compound	space group	functional	result
Be1 Ge2 P2	I-4m2, #119	r²SCAN+rVV10	unit cell volume (Z = 4) 367.4 Å³
VOF2	P3121	DFT (PBE)	unit cell volume 162.1 Å³; number of atoms in the cell 12
B11 TiAg	P4/nmm, #129	EAM (force field)	unit cell volume 70.80 Å³; number of atoms in the cell 4; volume per atom 17.70 Å³
I2 P2 Sn1 Zr1	Pm, #6	rev-vdW-DF2	unit-cell volume (6 atoms) 180.0 Å³; volume per atom 29.99 Å³
Lu1 Nb1 O4	Pmc2_1, #26	MACE-MPA-0 (machine-learned potential)	unit cell volume 146.7 Å³; number of atoms in the cell 12
Co2 Ir1	I4/mcm, #140	DFT (PBEsol)	unit cell volume 156.0 Å³; number of atoms in the cell 12; volume per atom 13.00 Å³
Cd1 In1 P1 S1	R3m, #160	r2SCAN meta-GGA	volume of the unit cell (hexagonal axes, Z = 3) 307.4 Å³
In2 N5 Sc3	I4/mmm, #139	PET-MAD-S 1.6 (machine-learned potential)	volume of the conventional unit cell 237.0 Å³; number of formula units Z 2; volume per atom 11.85 Å³
Se1 Si1	P2_1/c, #14	r2SCAN meta-GGA	volume of the conventional unit cell 205.3 Å³; number of atoms in the cell 8; volume per atom 25.66 Å³
Al2S3	R-3	r2SCAN meta-GGA	unit-cell volume (hexagonal axes) 530.3 Å³; number of formula units Z 6
Ge1 Si1 Sn8	I-4, #82	DFT-LDA	unit cell volume 604.5 Å³; number of formula units Z 2; volume per atom 30.22 Å³
Ir2 Pt1 Ru1 W1	Cm, #8	r2SCAN meta-GGA	conventional cell volume 145.4 Å³; number of atoms in the cell 10
Al1 As4 Ga4 P1	Cm, #8	PET-OMat-S+D3(BJ) (machine-learned potential)	unit cell volume 446.4 Å³; number of formula units Z 2
BaCu2O2	I41/amd	DFT (PBEsol)	volume of the conventional unit cell (Z = 4) 321.7 Å³; volume per atom 16.08 Å³
Hf2 N6 Ti3 Zr1	P-3m1, #164	PET-MAD-S 1.6 (machine-learned potential)	cell volume (12 atoms) 128.3 Å³; volume per atom 10.70 Å³
Te2Se	C2	PBE+D3(BJ)	unit cell volume (6 atoms) 173.5 Å³; volume per atom 28.91 Å³